First-principles data

CaLaAu2 [Fm-3m] by DFT (r2SCAN) => interband imaginary permittivity ε″ at 3 eV 4.2, interband imaginary permittivity ε″ at 5 eV 6.9
Y2Si3 [Cmcm] by DFT (r2SCAN) => interband imaginary permittivity ε″ at 3 eV 12, interband imaginary permittivity ε″ at 5 eV 10
Ga3Ba2Si2 [C2/m, No. 12] by DFT (r2SCAN) => interband imaginary permittivity ε″ at 3 eV 16, interband imaginary permittivity ε″ at 5 eV 6.1
Al3AuLa3 [C2/m, No. 12] by DFT (r2SCAN) => interband imaginary permittivity ε″ at 3 eV 8.1, interband imaginary permittivity ε″ at 5 eV 7.6